Simulation summary

According to HSE, AuCd₄ in No. 139 (remark: doubtful: it relaxed to a cell whose proportions differ from the given one's by over 8%) has a unit-cell volume of 209.5 Å³, a number of atoms in the cell of 10 and a volume per atom of 20.95 Å³.
At the r²SCAN level, K2BaOTe in Cmcm shows a unit cell volume (Z = 4) of 620.2 Å³.
At the r²SCAN level, TaO(AsO₄) in No. 29 shows a cell volume V (56 atoms) of 843.4 Å³.
According to GGA-PBEsol, bcc molybdenum has a cell volume (2 atoms) of 30.69 Å³.
According to r2SCAN+D3(BJ), Zr₃SSe₃Te₂ in No. 156 has a volume of the unit cell (9 atoms) of 241.2 Å³.
At the GGA-PBEsol level, CsLiZnF6 in P312 shows a unit cell volume (9 atoms) of 146.1 Å³.
At the r²SCAN level, Cd₃Hg₂S₅ in No. 44 shows a cell volume of 514.7 Å³ and a number of formula units Z of 2.
According to r²SCAN, BaIr₂O₅ in No. 166 has a volume of the conventional unit cell (hexagonal axes) of 1221 Å³ and a number of formula units Z of 12.
According to GGA-PBEsol, CaZnMnO₄ in No. 107 has a unit-cell volume (Z = 2) of 150.2 Å³ and a volume per atom of 10.73 Å³.
According to r²SCAN, Hf₂ZrO in No. 9 has a unit-cell volume (16 atoms) of 278.9 Å³ and a volume per atom of 17.43 Å³.
At the PET-MAD-S 1.6 (machine-learned potential) level, Ga₅Al₃As₈ in No. 160 shows a cell volume (hexagonal axes, 48 atoms) of 1097 Å³.
At the GGA-PBEsol level, Mg₂PbHgTe₄ in No. 156 shows a unit-cell volume (Z = 1) of 291.8 Å³.
According to GGA-PBEsol, NiCuAl₂ in No. 44 has a unit cell volume (8 atoms) of 101.5 Å³ and a volume per atom of 12.69 Å³.
According to GGA-PBE, NbNO in No. 109 has a cell volume V (Z = 4) of 160.5 Å³ and a volume per atom of 13.38 Å³.
At the CHGNet 0.3.0 (machine-learned potential) level, CsRbPtI₆ in No. 216 shows a volume of the unit cell (Z = 4) of 1556 Å³.
According to r²SCAN, Na₂ThAs₂ in No. 194 has a unit cell volume of 263.7 Å³ and a number of atoms in the cell of 10.
According to r2SCAN+U, Ba₄FeRe₂O₁₂ in No. 12 has a volume of the unit cell of 527.8 Å³, a number of formula units Z of 2 and a volume per atom of 13.89 Å³.
At the r²SCAN level, CaPd₄O₈ in No. 166 shows a unit cell volume (hexagonal axes, 39 atoms) of 549.7 Å³.
At the r2SCAN+rVV10 level, K₄CaCl₆ in No. 167 shows a unit cell volume (hexagonal axes, Z = 6) of 1898 Å³.
At the r2SCAN+SOC level, Rb₄Au₄Se₂TeS in No. 44 shows a unit cell volume of 807.8 Å³, a number of atoms in the cell of 24 and a volume per atom of 33.66 Å³.
At the vdW-DF3-opt2 level, LiMoN₂H in No. 156 shows a unit-cell volume (Z = 2) of 96.10 Å³ and a volume per atom of 9.610 Å³.
According to r²SCAN, CaMgGe in No. 62 has a conventional cell volume (Z = 4) of 277.1 Å³.
According to r²SCAN, YScRu in No. 107 has a volume of the conventional unit cell of 134.9 Å³ and a number of atoms in the cell of 6.
According to OFR2, TiGaF₆ in No. 148 has a volume of the conventional unit cell (hexagonal axes) of 291.0 Å³ and a number of formula units Z of 3.